First-principles data

We ran HSE06+D3 on GeSb<sub>2</sub>Se<sub>4</sub> [R3m, rhombohedral] and found that its unit-cell volume (hexagonal axes, 21 atoms) is 524.8 Å³.

We ran DFT-r2SCAN on NaYS2 [R-3m] and found that its unit-cell volume (hexagonal axes, 12 atoms) is 271.1 Å³ and its volume per atom is 22.59 Å³.

When CsNaMgSe2 [I-4m2] is calculated with DFT-PBEsol, the unit-cell volume is 297.1 Å³, the number of formula units Z is 2 and the volume per atom is 29.71 Å³.

When Rb2AgCuTe2 [P-6m2] is calculated with DFT-PBEsol, the unit-cell volume (Z = 1) is 192.8 Å³.